Computed values

DFT (r2SCAN) run on Zr5GeSb3 (P63/mcm) finished: Fermi-level density of states = 0.49 per eV per atom
DFT (r2SCAN) run on Zr3Fe4Ge2 (P-62m) finished: Fermi-level density of states = 0.72 per eV per atom